Simulation summary

Within r²SCAN+U, SrFe(CO3)2 in P-1, No. 2 is found to have a volume of the unit cell (10 atoms) of 118.4 Å³.

Mn2Ni5Co in P3m1 was studied in DFT (r2SCAN), where its volume of the unit cell equals 92.16 Å³ and its number of atoms in the cell equals 8.

MnCo3 in Pmmm, No. 47 was studied in DFT-PBE, where its volume of the unit cell (4 atoms) equals 42.88 Å³ and its volume per atom equals 10.72 Å³.

BaIr2B2 in I4/mmm was studied in DFT (r2SCAN), where its volume of the unit cell (10 atoms) equals 177.7 Å³.

Within r²SCAN+rVV10, Sb2SiS6 in C2/c, No. 15 is found to have a volume of the unit cell (72 atoms) of 1843 Å³.

Within DFT (LDA), Sn4ZrS9Te in P3m1, No. 156 is found to have a volume of the unit cell of 335.8 Å³ and a number of formula units Z of 1.

Within DFT (r2SCAN), PbZnP2O7 in P2_1/c, No. 14 is found to have a volume of the unit cell (Z = 4) of 568.9 Å³.

ScTiTaOs4Al in P4/mmm, No. 123 was studied in DFT (r2SCAN), where its volume of the unit cell (8 atoms) equals 120.7 Å³.